First-principles data

Within RPBE, TiNbCu2 [Pmm2, No. 25] is found to have a conventional cell volume (Z = 1) of 61.42 Å³ and a volume per atom of 15.35 Å³.